DFT results

We ran PBE+D3 on Heusler Ni2TiGa in Fm-3m and found that its spin moment of Ni is 0.00 μB and its spin moment of Ti is 0.00 μB.

When NiSO4 in #63 is calculated with r²SCAN+D4, the spin moment of Ni is 1.68 μB. In the lab, it shows an ordered moment of 2.1 μB (CrVO4 type, for Ni, neutron diffraction).